First-principles data

Task: estimate the r2SCAN+rVV10 result for Bi2GaLa5 (Pbam).
Answer: average atomic basin volume of lanthanum from Bader analysis 28.5 Å^3, average atomic basin volume of gallium from Bader analysis 36.7 Å^3 and average atomic basin volume of bismuth from Bader analysis 44.1 Å^3

Q: What does r²SCAN give for pyrargyrite (Ag3SbS3) (R3c)?
A: The G is 6.9 GPa, the Young's modulus of elasticity is 19.3 GPa, the Poisson's coefficient ν is 0.39, the calculated density is 5.63 g cm⁻³, the modulus of hydrostatic compression is 29.4 GPa and the universal anisotropy index A^U is 2.0.
Experiment gives Ag3SbS3 (R3c) a density of 5.8 g/cm³ (pyrargyrite, specific gravity).

Task: estimate the r²SCAN result for In2Ni4Au2BC (I4/mmm).
Answer: minimum optical phonon frequency ω_min at the Γ point (imaginary modes negative) -60.23 cm-1

Task: estimate the PET-OMAD-S (machine-learned potential) result for BiIn2SbS4 (P2/m).
Answer: minimum optical phonon frequency ω_min at the Γ point (imaginary modes negative) 17.75 cm-1

Q: What does mBEEF give for Cu4InEr (F-43m)?
A: The DOS within ~0.2 eV of E_F is 1.055 states/eV per atom, the spin polarisation of the electronic states near the Fermi level is -86.39 % and the maximum local spin moment is 2.620 μ_B.

Q: What does r2SCAN+rVV10 shifted to the HSE06 gap give for Tl2LiPS4 (Fddd)?
A: The refractive index along the a axis at 589 nm is 2.51, the refractive index along the b axis at 589 nm is 2.55 and the refractive index for 589 nm light polarised parallel to the c-axis is 2.50.

Task: estimate the r2SCAN+rVV10 result for PuCdNa2Se4 (P2/m).
Answer: cell volume per atom 25 Å³ per atom

Q: What does GGA-PBEsol give for LaZnGa3 (I-4m2)?
A: The minimum optical phonon frequency ω_min at the Γ point (imaginary modes negative) is 31.60 cm-1, the ρ_ab (phonon-limited, 300 K) is 26.14 μΩ cm, the ρ_ph(300 K) along c is 40.65 μΩ cm, the λ_e-ph is 0.356 and the electron mean free path λ (300 K) is 8.671 nm.

Q: What does MACE-MPA-0 (machine-learned potential) give for InIr2Nb2 (P4/mbm)?
A: The cell volume per atom is 18 Å³ per atom.

Q: What does rVV10 give for a freestanding sheet of LuOBr?
A: The E_vac − E_VBM is 7.2 eV.

Q: What does r2SCAN + spin-orbit coupling give for InSb3Se6 (P21/m)?
A: The spin splitting ΔE_VB is 0.00 meV, the spin-splitting coefficient α_VB is 0.00 eV Å, the spin-orbit-induced spin splitting in the conduction band is 0.00 meV and the spin-splitting coefficient α for conduction electrons is 0.00 eV Å.

Task: estimate the r²SCAN result for NaCuUS3 (Cmcm).
Answer: net spin moment 0.3 μB per atom

Q: What does r2SCAN+rVV10 shifted to the HSE06 gap give for YKTeSe (R3m)?
A: The n_o(589 nm) is 2.68 and the refractive index for 589 nm light polarised parallel to the c-axis is 2.44.

Q: What does r2SCAN+rVV10 with HSE06 band edges give for Se vacancy in rock-salt SrSe (Fm-3m) (remark: further charges may be stable)?
A: The unpaired electron count at charge +2 is 0.00, the unpaired electron count at charge +1 is 1 and the unpaired electron count at charge 0 is 0.00.

Task: estimate the r2SCAN+rVV10 shifted to the HSE06 gap result for C8H9N3O2S2 (P-1).
Answer: refractive index extrapolated to infinite wavelength 1.88, electronic contribution to the dielectric constant 3.53, n at 589 nm 1.96, birefringence in the long-wavelength limit 0.540, birefringence at a wavelength of 589 nm 0.680 and Abbe number 13

Q: What does r²SCAN give for RuSc3C4 (Immm) (remark: has imaginary modes)?
A: The lowest phonon frequency ω_min (imaginary shown as negative) is -137 cm-1 and the highest lattice vibrational frequency is 1145 cm-1.